DD-RSH-CAM with spin-orbit coupling run on Ra₂SiO₄ (P-3m1, no. 164) finished: theoretical smallest vertical gap relative to the band gap E_g, both from DD-RSH-CAM = 0.00 eV
DD-RSH-CAM with spin-orbit coupling run on Si₃AsH₆ (P-3, no. 147) finished: theoretical smallest vertical gap relative to the band gap E_g, both from DD-RSH-CAM = 0.11 eV
DD-RSH-CAM with spin-orbit coupling run on In3AlN4 (Cm) finished: theoretical smallest vertical gap relative to the band gap E_g, both from DD-RSH-CAM = 0.00 eV
DD-RSH-CAM with spin-orbit coupling run on ThTa₂O₇ (C2/m, no. 12) finished: theoretical smallest vertical gap relative to the band gap E_g, both from DD-RSH-CAM = 0.00 eV